Computed values

Calculations on glassy Hf0.6Sc0.3Al0.1O1.075N0.483 with r2SCAN+rVV10 (remark: a learned potential made the glass) yield a κ_min (Cahill-Pohl, 300 K) of 0.99 W/(m K), a κ_min (Cahill-Pohl, high-T limit) of 1.1 W/(m K), a longitudinal sound velocity of 5.24 km/s and a shear sound velocity of 2.78 km/s.
Calculations on amorphous Si50K29Na21 oxide with r2SCAN+rVV10 (remark: a learned potential made the glass) yield a κ_min (Cahill-Pohl, 300 K) of 0.80 W/(m K), a κ_min (Cahill-Pohl, high-T limit) of 0.87 W/(m K), a longitudinal sound velocity of 4.66 km/s and a shear sound velocity of 2.58 km/s.
Calculations on glassy 43.9Ta2O5-56.1TiO2 (mol%) with r2SCAN+rVV10 (remark: a learned potential made the glass) yield a κ_min (Cahill-Pohl, 300 K) of 0.88 W/(m K), a κ_min (Cahill-Pohl, high-T limit) of 0.96 W/(m K), a longitudinal sound velocity of 4.61 km/s and a shear sound velocity of 2.47 km/s.
Calculations on amorphous Y54Hf34Ti12 oxide with r2SCAN+rVV10 (remark: a learned potential made the glass) yield a κ_min (Cahill-Pohl, 300 K) of 0.95 W/(m K), a κ_min (Cahill-Pohl, high-T limit) of 1.1 W/(m K), a longitudinal sound velocity of 5.29 km/s and a shear sound velocity of 2.72 km/s.
With r2SCAN+rVV10, we obtain for glassy Si (ρ = 2.378 g/cm³) (remark: a learned potential made the glass) a κ_min (Cahill-Pohl, 300 K) of 1.1 W/(m K), a κ_min (Cahill-Pohl, high-T limit) of 1.3 W/(m K), a longitudinal sound velocity of 8.12 km/s and a shear sound velocity of 4.63 km/s.
With r2SCAN+rVV10, we obtain for glassy 43.9In2O3-34.5ZnO-21.6WO3 (mol%) (remark: a learned potential made the glass) a κ_min (Cahill-Pohl, 300 K) of 0.85 W/(m K), a κ_min (Cahill-Pohl, high-T limit) of 0.93 W/(m K), a longitudinal sound velocity of 4.63 km/s and a shear sound velocity of 2.29 km/s.
With r2SCAN+rVV10, we obtain for glassy Si35B11C46H8 (ρ = 2.698 g/cm³) (remark: a learned potential made the glass) a κ_min (Cahill-Pohl, 300 K) of 1.7 W/(m K), a κ_min (Cahill-Pohl, high-T limit) of 2.8 W/(m K), a longitudinal sound velocity of 10.8 km/s and a shear sound velocity of 6.67 km/s.
With r2SCAN+rVV10, we obtain for glassy 21.2In2O3-37SnO2-15.8Ga2O3-26ZnO (mol%) (remark: a learned potential made the glass) a κ_min (Cahill-Pohl, 300 K) of 0.95 W/(m K), a κ_min (Cahill-Pohl, high-T limit) of 1.1 W/(m K), a longitudinal sound velocity of 5.12 km/s and a shear sound velocity of 2.59 km/s.